Simulation summary

r2SCAN+rVV10 gives YSc2In3Se6 in C2/m a number of 4d electrons per yttrium atom in filled states of 1.8, a number of 3d electrons per scandium atom in filled states of 1.6, a number of 5s electrons per indium atom in filled states of 1.8, an occupied In 5s band center relative to the valence band maximum of -4.07 eV, a number of 5p electrons per indium atom in filled states of 1.0 and a number of 4p electrons per selenium atom in filled states of 4.7.
r2SCAN meta-GGA predicts that O7 Se1 Te1 Zn2 in P2_1, no. 4 has a number of 3d electrons per zinc atom in filled states of 9.9, an occupied Zn 3d band center relative to the valence band maximum of -3.87 eV, a number of 5s electrons per tellurium atom in filled states of 1.4, an occupied Te 5s band center relative to the valence band maximum of -7.65 eV, a number of 5p electrons per tellurium atom in filled states of 1.9 and an occupied Te 5p band center relative to the valence band maximum of -3.74 eV.
r2SCAN meta-GGA predicts that SrMg5Ni2 in Immm has a number of 3d electrons per nickel atom in filled states of 9.2 and a band center ε_3d − EF of occupied Ni states of -1.43 eV.
r2SCAN meta-GGA predicts that Co1 Cu1 Ga2 Ir2 Ti2 in P-4m2, no. 115 has a number of 3d electrons per titanium atom in filled states of 2.9, a band center ε_3d − EF of occupied Ti states of -2.65 eV, a number of 3d electrons per cobalt atom in filled states of 7.8, a band center ε_3d − EF of occupied Co states of -2.40 eV, a number of 5d electrons per iridium atom in filled states of 8.0 and a band center ε_5d − EF of occupied Ir states of -3.41 eV.
r2SCAN meta-GGA predicts that filled skutterudite LaFe4P12 has a number of 3p electrons per phosphorus atom in filled states of 3.4 and a band center ε_3p − EF of occupied P states of -3.85 eV.
r2SCAN meta-GGA gives the Mg-Rh-Pd-Zn compound Mg2Rh2PdZn5 in P4/mbm, no. 127 a number of 4d electrons per rhodium atom in filled states of 9.0, a band center ε_4d − EF of occupied Rh states of -2.43 eV, a number of 4d electrons per palladium atom in filled states of 9.6, a band center ε_4d − EF of occupied Pd states of -3.14 eV, a number of 3d electrons per zinc atom in filled states of 10 and a band center ε_3d − EF of occupied Zn states of -7.50 eV.
r2SCAN meta-GGA predicts that the thallium silver titanium fluoride TlAgTiF6 in P3, no. 143 has a number of 6s electrons per thallium atom in filled states of 1.9, an occupied Tl 6s band center relative to the valence band maximum of -1.59 eV, a number of 6p electrons per thallium atom in filled states of 0.3, an occupied Tl 6p band center relative to the valence band maximum of -3.70 eV, a number of 4d electrons per silver atom in filled states of 10 and an occupied Ag 4d band center relative to the valence band maximum of -0.32 eV.
r2SCAN+U+rVV10 predicts that F11 Li1 O1 V3 in P2_1, no. 4 has a number of 3d electrons per vanadium atom in filled states of 2.7, an occupied V 3d band center relative to the valence band maximum of -4.46 eV, a number of 2p electrons per oxygen atom in filled states of 4.7, an occupied O 2p band center relative to the valence band maximum of -3.93 eV, a number of 2p electrons per fluorine atom in filled states of 5.5 and an occupied F 2p band center relative to the valence band maximum of -4.77 eV.